Simulation summary

According to r²SCAN+rVV10 with HSE06 band edges, a sulfur-for-oxygen substitution (S$_{O}$) in V$_{2}$O$_{9}$Se$_{2}$ [No. 14] (site 4e at 0.06 0.54 0.84) (remark: further charges may be stable) has a 300 K emission peak width (FWHM) for capture of a CBM electron by the +1 charge state of 0.53 eV.
At the r²SCAN+rVV10 with HSE06 band edges level, Fe on Li's site in LiBaAs [P-6m2] shows an emission FWHM at 300 K for hole capture in charge state 0 of 0.29 eV.
According to r²SCAN with HSE06 band edges, a chlorine-for-oxygen substitution (ClO) in SrMoO$_{4}$ (strontium molybdenum oxide) [No. 14] (site 4e at 0.34 0.6 0.01) (remark: further charges may be stable) has an emission FWHM at 300 K for hole capture in charge state 0 of 0.68 eV.
According to r²SCAN with HSE06 band edges, a nitrogen vacancy defect (VN) in WSrON$_{2}$ [No. 1] (site 1a at 0.26 0.71 0.74) (remark: further charges may be stable) has an emission FWHM at 300 K for hole capture in charge state +2 of 0.32 eV.
According to r²SCAN+rVV10 with HSE06 band edges, a fluorine-for-tellurium substitution (FTe) in MgTe (magnesium telluride) [No. 216] has an emission FWHM at 300 K for hole capture in charge state 0 of 0.56 eV.
At the r²SCAN with HSE06 band edges level, the lithium self-interstitial (Li$_{i}$) in Li$_{7}$NbO$_{6}$ (lithium niobium oxide) [No. 146] (remark: further charges may be stable; The perfect crystal gains by a distortion that a defect or a carrier set off in another calculation, so it is probably unstable at 0 K, and these numbers are for the undistorted form) shows an emission FWHM at 300 K for hole capture in charge state 0 of 0.74 eV.
At the r²SCAN with HSE06 band edges level, a cerium-for-scandium substitution (CeSc) in pyrochlore Sc$_{2}$Si$_{2}$O$_{7}$ shows an emission FWHM at 300 K for hole capture in charge state 0 of 0.69 eV.
At the r²SCAN with HSE06 band edges level, interstitial P in Ca3AlP3 [Pnma] (remark: further charges may be stable) shows an emission FWHM at 300 K for hole capture in charge state 0 of 0.37 eV.